Y4Ge2N (I4/mmm) by DFT (LDA) -> density of states N(E) averaged over approximately E_F ± 0.4 eV 0.616 states/eV per atom
6R-tantalum diselenide (#160), substitutional Cl impurity at the Se site (Cl_Se) (site 2 of 4), substituted fraction x = 1/16 by r2SCAN+D3(BJ) -> density of states N(E) averaged over approximately E_F ± 0.4 eV 0.434 states/eV per atom
ZrB2 (P-3m1) by DFT (LDA) -> density of states N(E) averaged over approximately E_F ± 0.4 eV 0.098 states/eV per atom
Mg2Pd (#141), neutral Mg-site vacancy (V_Mg) (14-fold site), 48 atoms/cell by r2SCAN+SOC -> density of states N(E) averaged over approximately E_F ± 0.4 eV 0.364 states/eV per atom
AuCuSn2 (#148) by DFT-r2SCAN -> density of states N(E) averaged over approximately E_F ± 0.4 eV 0.331 states/eV per atom
Sn2SSeTe2 (#12), neutral Se-on-Sn antisite (Se_Sn) (next to 2 S, 2 Se and 2 Te), 36 atoms/cell by SOGGA -> density of states N(E) averaged over approximately E_F ± 0.4 eV 0.301 states/eV per atom
Hf2O (#58), substitutional Cl impurity at the O site (Cl_O), substituted fraction x = 1/8 by DFT-r2SCAN -> density of states N(E) averaged over approximately E_F ± 0.4 eV 0.321 states/eV per atom
HfRh2Ga (I4/mmm), Pt substituting for Rh, 1 in 16 by DFT-HSE06 -> density of states N(E) averaged over approximately E_F ± 0.4 eV 0.226 states/eV per atom
CaRh6Ge3Sb (P-6m2), neutral B interstitial, 33-atom cell by DFT-r2SCAN -> density of states N(E) averaged over approximately E_F ± 0.4 eV 0.370 states/eV per atom
NbCo2Ag (#225) by DFT-PBEsol -> density of states N(E) averaged over approximately E_F ± 0.4 eV 0.728 states/eV per atom
Zr3ZnIn2 (#123) by r2SCAN+rVV10 -> density of states N(E) averaged over approximately E_F ± 0.4 eV 0.709 states/eV per atom
Ta2MoSe4Te2 (P3m1), neutral Ta-on-Mo antisite, 36-atom cell by r2SCAN+rVV10 (remark: doubtful: the cells may differ in a second way, such as a distortion that only some of them made, so their differences needn't come from the stated change) -> density of states N(E) averaged over approximately E_F ± 0.4 eV 0.533 states/eV per atom